Computed values

1. CuTaO3 (C2/m): r2SCAN+U+rVV10 unit-cell volume (Z = 8) 548.8 Å³, volume per atom 13.72 Å³
2. Ge6AsNO8F6 (R3): r2SCAN+rVV10 unit cell volume (hexagonal axes, Z = 3) 983.5 Å³
3. Ge5SSe3Te (I4mm): PBEsol unit cell volume 446.2 Å³, number of atoms in the cell 20
4. Fe3Ni2 (C2/m): CHGNet 0.3.0 (machine-learned potential) unit-cell volume (10 atoms) 113.9 Å³
5. Zr2Cu2Si3 (Cmcm): r2SCAN unit cell volume (28 atoms) 425.6 Å³
6. C10H10Br2N2O3 (P-1): r2SCAN+rVV10 unit cell volume 580.0 Å³, number of atoms in the cell 54
7. Zr2PtIr3Si4 (P-4m2): HISS+SOC cell volume V 154.3 Å³, number of atoms in the cell 10
8. AlGaNP (P1): PET-MAD-S 1.6+D3(BJ) (machine-learned potential) cell volume (Z = 3) 179.6 Å³
9. Pd6InBi2 (P-62m): MACE-MPA-0 (machine-learned potential) unit cell volume (Z = 1) 165.9 Å³, volume per atom 18.44 Å³
10. bismuth diselenide (C2/m): rVV10 cell volume 697.7 Å³, number of atoms in the cell 24
11. Mo4SSe7 (Pm): GFN1-xTB (tight binding) (remark: doubtful: it relaxed to a cell whose proportions differ from the given one's by over 8%) cell volume V 239.6 Å³, number of formula units Z 1, volume per atom 19.97 Å³
12. ω-tantalum: PBE unit-cell volume (3 atoms) 56.02 Å³, volume per atom 18.67 Å³
13. Mg2CdHg3S6 (Cm): r2SCAN cell volume V 593.9 Å³, number of formula units Z 2
14. ScNi2Sb (P6_3/mmc): SevenNet-l3i5 (machine-learned potential) cell volume 127.0 Å³, number of atoms in the cell 8
15. CaY2Pt2Au (I4mm): r2SCAN cell volume 525.2 Å³, number of formula units Z 4
16. ordered MnS0.5Te0.5 (R3m): PET-OMat-S (machine-learned potential) unit-cell volume (hexagonal axes, 12 atoms) 316.4 Å³, volume per atom 26.37 Å³
17. PbAs (P-6m2): TPSS volume of the unit cell (2 atoms) 50.64 Å³
18. RbCdCl2Br (P4/mmm): PET-OMAD-S+D3(BJ) (machine-learned potential) conventional cell volume (5 atoms) 141.3 Å³
19. VWIr2 (Cmmm): r2SCAN cell volume (Z = 2) 114.6 Å³
20. LaYAl4 (F-43m): r2SCAN conventional cell volume 512.9 Å³, number of atoms in the cell 24, volume per atom 21.37 Å³
21. Zr6FeTe2 (P-62m): r2SCAN unit cell volume (Z = 1) 190.5 Å³
22. Hf2V3Rh (R-3m): PET-OMAD-S (machine-learned potential) unit cell volume (hexagonal axes, 18 atoms) 283.2 Å³
23. Tm2InTe (Cmcm): r2SCAN unit cell volume 437.0 Å³, number of atoms in the cell 16, volume per atom 27.31 Å³
24. CuPt-ordered GaAlAs2 (R3m): r2SCAN volume of the conventional unit cell (hexagonal axes) 273.7 Å³, number of formula units Z 3
25. MoFeIr2 (I-4m2): r2SCAN unit-cell volume 108.1 Å³, number of atoms in the cell 8
26. manganese(III) fluoride (Pm-3m): MS1 volume of the conventional unit cell 56.28 Å³, number of atoms in the cell 4
27. aluminum monoxycarbide (Pna2_1): r2SCAN unit cell volume (16 atoms) 177.9 Å³, volume per atom 11.12 Å³
28. zinc iodide (P1): r2SCAN+rVV10 cell volume 432.1 Å³, number of formula units Z 4
29. CeThPu2N4 (P2/m): r2SCAN volume of the unit cell (Z = 1) 129.0 Å³, volume per atom 16.13 Å³
30. ScAu4 (I4/m): r2SCAN volume of the unit cell (10 atoms) 177.1 Å³, volume per atom 17.71 Å³
31. Si53Sb (F-43m): HSE06 cell volume (Z = 4) 4380 Å³
32. SrMg2Bi2 (I4/mmm): HSE06 volume of the conventional unit cell (Z = 2) 309.9 Å³